Li₂Mg(CO₃)₂ (#12) by HSE => net magnetization 0.0 μ_B/atom
Be in Al25Ga11N36 by VASP (PBE+U) => E_t − E_v 0.9894 eV, log₁₀ C_p -4.99 cm³/s, emission energy 2.74 eV, electron radiative capture coefficient 0.164 10⁻¹³ cm³/s
Li₂HfN₂ (lithium hafnium nitride) (#137) by r²SCAN => crystal density 6.39 g/cm³, decomposition energy (negative if stable) 127 meV/atom, cohesion energy 5.05 eV per atom
MgZn₂O₃ (magnesium zinc oxide) (#119), under uniaxial strain of +3% in the [001] direction by PBE+D3(BJ) => average volume per atom 12 A^3/atom
La₄O₅Te (#164) by HSE => ε_∞ 5.04, frequency of the lowest-lying optical mode 59 cm⁻¹, maximum vibrational wavenumber 528 cm⁻¹
Sr₃CaMn₂FeO₁₀ (#107) by r²SCAN (remark: the magnetic order is undecided) => maximum on-site magnetic moment 2.99 μ_B, volume magnetization μ_0M 0.14 T, magnitude of the spin polarisation of the Fermi-level density of states 2 %, ferromagnetic stabilization energy relative to the lowest competing magnetic order -4 meV per magnetic atom
romarchite (stannous oxide) by optB86b-vdW => net magnetization 0.0 μ_B/atom
CsHgCl₃ (cesium mercury chloride) (#25) by HSE => computed energy gap 3.5 eV